When YCo3Si2 (P6/mmm, #191) is calculated with r2SCAN, the yttrium 4d density of states at the Fermi energy per eV per yttrium atom is 0.23, the cobalt 3d density of states at the Fermi energy per eV per cobalt atom is 0.51 and the silicon 3p density of states at the Fermi energy per eV per silicon atom is 0.19.

We ran r2SCAN on Y3ZrN4 (Cmmm) and found that its root mean square electron velocity on the Fermi surface is 0.90 ×10⁶ m/s, its logarithmic moment ωln of the Eliashberg function is 37 meV, its Allen–Dynes root-mean-square phonon frequency ω2 is 43 meV, its EPC constant λ × second moment of the phonon energy ⟨ω²⟩ is 640 meV², its phonon energy at 50% of the integrated e-ph coupling strength λ is 45 meV and its maximum phonon energy is 73 meV.

We ran r2SCAN on CeCoAl (C2/m, #12) and found that its ρ_calc is 6.79 g/cm³, its ΔE vs. competing phases is -56 meV per atom, its E_coh is 4.56 eV per atom and its D(EF) is 0.71 per eV per atom.

We ran HSE06 on a neutral Sn vacancy in CaSnN2 (R-3m) (28-atom cell, from the pure elements) (remark: doubtful: it includes the strain energy of another functional's geometry) and found that its E_f is 7.84 eV.